Computed values

Within PBEsol, Ti3Co2Cu2 (space group I4/mmm) (at 12 GPa) is found to have a change in cell volume of -6.321 %.
Within SCAN, ScZr2Zn (space group #119) is found to have an electronic density of states near the Fermi level (within about 0.2 eV) of 1.098 states/eV per atom and an avg. Fermi velocity vF of 2.584 10⁵ m/s.
C7H14ClN10O6Sm (space group P-1) was studied in r2SCAN+rVV10, where its in-plane electron effective mass equals 21 mₑ, its electron effective mass for density of states calculations equals 9.9 mₑ, its conduction band effective density of states Nc at 300 K equals 7.8e+20 per cm³, its energy difference between the first and second conduction bands equals 0.00 eV, its mh equals 28 mₑ and its in-plane hole effective mass equals 31 mₑ.
Within r2SCAN with HSE06 band edges, the point defect Li_Mg in Mg4HgS5 (space group #160) (3a (0, 0, 0), allowed μi giving the lowest defect ΔHf) is found to have a defect formation energy of the +1 charge state for EF at the valence band edge of 0.98 eV, a defect formation energy of the 0 charge state for EF at the valence band edge of 0.86 eV and a defect formation energy of the -1 charge state for EF at the valence band edge of 1.24 eV.
La4PTe3 (space group #65) was studied in r2SCAN+rVV10, where its calculated Eg (with SOC) equals 0.00 eV.
C on O's site in AuAsO4 (space group C2/c) (site 8f at 0.02 0.23 0.07, in equilibrium with the phases into which the crystal would decompose) was studied in r2SCAN with HSE06 band edges (remark: further charges may be stable), where its formation energy with the Fermi level at midgap equals 5.50 eV.
Within r2SCAN, Rb2C2 (space group Pnma) is found to have a distance to the convex hull of 217 meV/atom, an atomization energy per atom of 4.00 eV/atom and a crystal density of 2.98 g/cm3.
C15 TaCo2 (space group #227) was studied in AM05, where its magnetization M equals 0.20 μ_B/atom.
BaCaSbF7 (space group P21/c) was studied in r2SCAN, where its distance to the convex hull equals 71 meV/atom, its atomization energy per atom equals 4.78 eV/atom, its crystal density equals 4.54 g/cm3 and its formation energy E_f calculated with spin–orbit coupling (SOC) equals -3.490 eV/atom.
SrIn2Se4 (space group #97) was studied in HSE06, where its calculated VBM–CBM gap equals 2.63 eV.
Within the RPA on a second structure type (on r2SCAN's orbitals), NaCdAs (space group #186) is found to have a RPA-calculated relative energy E_rel of the C1_b (half-Heusler) structure of 13 meV/atom.
Within r2SCAN, MgS2 (space group #205) (300 K) is found to have a frequency at which the normalised accumulated lattice thermal conductivity for 100 nm crystallites reaches 50% of 119 1/cm and a frequency at which the normalised accumulated lattice thermal conductivity for 100 nm crystallites reaches 90% of 224 1/cm.
Sc2CoNiGa10 (space group P4/mmm) was studied in r2SCAN, where its density of electronic states at εF equals 0.25 per eV per atom.
Within r2SCAN+SOC, the PtPd3(100) surface (space group #139) (film thickness 7.8 Å) is found to have a work function Φ of 5.22 eV.
TiNb3S8 (space group #164) was studied in rev-vdW-DF2, where its volume equals 19.0 A^3/atom.
NiPt (space group #38) (uniaxial strain ε = -0.5% along [001]) was studied in r2SCAN, where its volume equals 13.3 A^3/atom.